First-principles data

orthorhombic InZn2Pd8 in Immm, #71 was studied in DFT-r2SCAN, where its E_above_hull equals 75 meV atom⁻¹, its energy of cohesion equals 3.84 eV/atom, its DOS(EF) equals 0.44 per eV per atom, its bare electronic specific heat coefficient γ equals 11.4 mJ/(mol K²) and its crystallographic density Dx equals 10.71 g/cm³.

monoclinic PtRh2B2 in Cc, #9 was studied in DFT-r2SCAN, where its E_above_hull equals 86 meV atom⁻¹, its energy of cohesion equals 6.10 eV/atom, its DOS(EF) equals 0.30 per eV per atom, its bare electronic specific heat coefficient γ equals 3.50 mJ/(mol K²), its crystallographic density Dx equals 12.26 g/cm³ and its SOC-corrected formation energy equals -0.301 eV/atom.

Within DFT-r2SCAN, orthorhombic Cu2Pd6Ni in Fmmm, #69 is found to have an E_above_hull of 2 meV atom⁻¹, an energy of cohesion of 4.18 eV/atom, a DOS(EF) of 0.62 per eV per atom, a bare electronic specific heat coefficient γ of 13.05 mJ/(mol K²) and a crystallographic density Dx of 11.02 g/cm³.

Within DFT-r2SCAN, tetragonal Ir2V5Ti in P-4m2, #115 is found to have an E_above_hull of 20 meV atom⁻¹, an energy of cohesion of 5.86 eV/atom, a DOS(EF) of 0.57 per eV per atom, a bare electronic specific heat coefficient γ of 10.72 mJ/(mol K²), a crystallographic density Dx of 10.36 g/cm³ and a SOC-corrected formation energy of -0.577 eV/atom.

Within DFT-r2SCAN, hexagonal Ga2Pd4YCa in P-6m2, #187 is found to have an E_above_hull of 34 meV atom⁻¹, an energy of cohesion of 4.37 eV/atom, a DOS(EF) of 0.48 per eV per atom, a bare electronic specific heat coefficient γ of 9.04 mJ/(mol K²) and a crystallographic density Dx of 7.61 g/cm³.

InIr3Te5 in P2/m was studied in DFT-r2SCAN, where its E_above_hull equals 0.0 meV atom⁻¹, its energy of cohesion equals 4.26 eV/atom, its DOS(EF) equals 0.22 per eV per atom, its bare electronic specific heat coefficient γ equals 4.77 mJ/(mol K²), its crystallographic density Dx equals 10.39 g/cm³ and its SOC-corrected formation energy equals -0.338 eV/atom.

Within DFT-r2SCAN, orthorhombic CoCeSb3 in Pbcm, #57 is found to have an E_above_hull of 49 meV atom⁻¹, an energy of cohesion of 3.86 eV/atom, a DOS(EF) of 0.57 per eV per atom, a bare electronic specific heat coefficient γ of 6.75 mJ/(mol K²), a crystallographic density Dx of 7.83 g/cm³ and a SOC-corrected formation energy of -0.591 eV/atom.

Within DFT-r2SCAN, orthorhombic AuAgLa2 in Pmn21, #31 is found to have an E_above_hull of 0.0 meV atom⁻¹, an energy of cohesion of 4.12 eV/atom, a DOS(EF) of 0.62 per eV per atom, a bare electronic specific heat coefficient γ of 5.84 mJ/(mol K²), a crystallographic density Dx of 8.62 g/cm³ and a SOC-corrected formation energy of -0.601 eV/atom.

monoclinic Pd3NiTi2ZrAs4 in Pm, #6 was studied in DFT-r2SCAN, where its E_above_hull equals 27 meV atom⁻¹, its energy of cohesion equals 4.74 eV/atom, its DOS(EF) equals 0.16 per eV per atom, its bare electronic specific heat coefficient γ equals 4.3 mJ/(mol K²) and its crystallographic density Dx equals 7.84 g/cm³.

orthorhombic Ga4CoBa in Pmma, #51 was studied in DFT-r2SCAN, where its E_above_hull equals 81 meV atom⁻¹, its energy of cohesion equals 3.36 eV/atom, its DOS(EF) equals 0.41 per eV per atom, its bare electronic specific heat coefficient γ equals 5.76 mJ/(mol K²) and its crystallographic density Dx equals 6.54 g/cm³.

hexagonal Bi3CuTi5 in P63/mcm, #193 was studied in DFT-r2SCAN, where its E_above_hull equals 16 meV atom⁻¹, its energy of cohesion equals 4.01 eV/atom, its DOS(EF) equals 0.55 per eV per atom, its bare electronic specific heat coefficient γ equals 11.70 mJ/(mol K²), its crystallographic density Dx equals 9.18 g/cm³ and its SOC-corrected formation energy equals -0.180 eV/atom.

Within DFT-r2SCAN, tetragonal AlRu2B2 in I4/mmm, #139 is found to have an E_above_hull of 96 meV atom⁻¹, an energy of cohesion of 6.13 eV/atom, a DOS(EF) of 0.27 per eV per atom, a bare electronic specific heat coefficient γ of 3.25 mJ/(mol K²) and a crystallographic density Dx of 7.78 g/cm³.

Within DFT-r2SCAN, tetragonal NiNb4P in P4/mcc, #124 is found to have an E_above_hull of 107 meV atom⁻¹, an energy of cohesion of 6.13 eV/atom, a DOS(EF) of 0.72 per eV per atom, a bare electronic specific heat coefficient γ of 10.26 mJ/(mol K²) and a crystallographic density Dx of 8.18 g/cm³.

hexagonal GaSc4GeN2 in P-6m2, #187 was studied in DFT-r2SCAN, where its E_above_hull equals 113 meV atom⁻¹, its energy of cohesion equals 5.44 eV/atom, its DOS(EF) equals 0.42 per eV per atom, its bare electronic specific heat coefficient γ equals 7.84 mJ/(mol K²) and its crystallographic density Dx equals 4.68 g/cm³.

monoclinic Cu2Ag4F9 in C2/c, #15 was studied in DFT-r2SCAN, where its E_above_hull equals 57 meV atom⁻¹, its energy of cohesion equals 3.24 eV/atom, its DOS(EF) equals 0.40 per eV per atom, its bare electronic specific heat coefficient γ equals 14.1 mJ/(mol K²) and its crystallographic density Dx equals 5.78 g/cm³.

Pt6Cu5 in P-1 was studied in DFT-r2SCAN, where its E_above_hull equals 53 meV atom⁻¹, its energy of cohesion equals 4.99 eV/atom, its DOS(EF) equals 0.73 per eV per atom, its bare electronic specific heat coefficient γ equals 18.9 mJ/(mol K²), its crystallographic density Dx equals 16.35 g/cm³ and its SOC-corrected formation energy equals -0.115 eV/atom.